With r²SCAN with HSE06 band edges, we obtain for TiAl on ZnSe(001) (remark: this method failed a lab check: a barrier's change between two contacts on one III–V crystal; this method failed a lab check: a barrier's change between two nitrides or other such compounds on Si or Ge) a Schottky barrier height for electrons of 1.09 eV and a Schottky barrier height for holes of 1.20 eV. Calculations on ScPd2Bi in Fm-3m with r2SCAN (remark: elastically unstable) yield a stiffness matrix element C$_{11}$ of 101 GPa, a stiffness matrix element C$_{12}$ of 125 GPa and a stiffness matrix element C$_{44}$ of 37.5 GPa. Calculations on ZnIrSbO6 in P42nm with r²SCAN shifted to the HSE06 gap yield a n$_{⊥c}$ (λ = 589 nm) of 3.61 and a n$_{c}$(589 nm) of 3.63. With r2SCAN, we obtain for LaZn$_{2}$Si$_{2}$ in P4/nmm, #129 a shear modulus of 42.5 GPa, a tensile modulus of 109 GPa, a Poisson's ratio of 0.29, a mass per unit volume of 5.77 g/cm^3, a bulk modulus of 84.4 GPa and a universal elastic anisotropy (A$_{U}$) of 0.24. Calculations on Y$_{3}$Zn$_{2}$Al in P$\bar{3}$m1, #164 with r2SCAN yield a stiffness matrix element C$_{11}$ of 133 GPa, a stiffness matrix element C$_{12}$ of 38.5 GPa, a stiffness matrix element C$_{13}$ of 26.1 GPa, a stiffness matrix element C$_{33}$ of 146 GPa, a stiffness matrix element C$_{44}$ of 37.3 GPa and a stiffness matrix element C$_{14}$ of -16.4 GPa. Calculations on F$_\text{i}$ in tetragonal MgF$_{2}$ with r²SCAN with HSE06 band edges yield a donor level (+/0) above E$_{v}$ of 0.80 eV, a donor level (+/0) below E$_{c}$ of 8.68 eV, an acceptor level (0/−) above E$_{v}$ of 3.17 eV and an acceptor level (0/−) below E$_{c}$ of 6.31 eV. With r²SCAN+rVV10 with HSE06 band edges, we obtain for a tetragonal BaTiO$_{3}$(100)/Cu$_{3}$TaTe$_{4}$(110) junction, coincidence cell 2 a valence-band offset (film minus the substrate) of -2.69 eV and a conduction-band offset (film minus the substrate) of -1.03 eV. With r2SCAN, we obtain for V$_{7}$Fe in I4/mmm, #139 a stiffness matrix element C$_{11}$ of 204 GPa, a stiffness matrix element C$_{12}$ of 157 GPa, a stiffness matrix element C$_{13}$ of 105 GPa, a stiffness matrix element C$_{33}$ of 269 GPa, a stiffness matrix element C$_{44}$ of 28.6 GPa and a stiffness matrix element C$_{66}$ of 93.6 GPa.